Calculated properties

Q: What does GGA-PBEsol give for beta-Si3N4 (space group P63/m) (started as P63)?
A: The energy relative to the P63/m structure is -0.02 meV/atom.